- Al1 In1 Te2 (I4/mcm): r2SCAN+rVV10 unit cell volume 484.8 Å³, number of atoms in the cell 16, volume per atom 30.30 Å³
- Al2 Cu1 (P4/mmm): EAM (force field) unit-cell volume 51.77 Å³, number of formula units Z 1
- ZnSiF6·6H2O (R-3): r2SCAN+rVV10 volume of the conventional unit cell (hexagonal axes, Z = 3) 673.1 Å³
- orthophosphoric acid (P21/c): r2SCAN0 unit-cell volume 319.0 Å³, number of formula units Z 4
- Cu2NbVO6 (R3): HSE06 cell volume (hexagonal axes, 30 atoms) 328.5 Å³
- Al3 As1 In1 N3 (P3m1): HSE06 unit cell volume (8 atoms) 113.9 Å³, volume per atom 14.23 Å³
- Ge2 Pt2 Rh1 (P-3m1): r2SCAN cell volume 82.72 Å³, number of atoms in the cell 5
- Al1 Mg1 Ni2 (P4/mmm): PBEsol cell volume (Z = 1) 50.81 Å³, volume per atom 12.70 Å³